* TiNiSi4 in Amm2: MACE-MPA-0 (machine-learned potential) cell volume V 156.6 Å³, number of formula units Z 2, volume per atom 13.05 Å³
* tetragonal PPd5Sn in P4/mmm, tetragonal: r2SCAN cell volume V 109.5 Å³, number of atoms in the cell 7